Simulation summary

r2SCAN meta-GGA gives Sr₃MgPdO₆ in R3̄c a mean longitudinal polar phonon of 54 meV.

r²SCAN+rVV10 and r²SCAN predicts that Ba₃SnP₃ in P2₁/c has a mean longitudinal polar phonon of 23 meV.

r²SCAN+rVV10 and r²SCAN predicts that SiTe in Cm has a mean longitudinal polar phonon of 19 meV.

r2SCAN meta-GGA predicts that In3AlO6 in R-3 has a mean longitudinal polar phonon of 75 meV.

r²SCAN+rVV10 and r²SCAN gives CdAlSbS in R3m a mean longitudinal polar phonon of 32 meV.